HSE06+D3(BJ) gives SnHfTa₂S₈ (space group #10) a calculated band gap of 0.00 eV.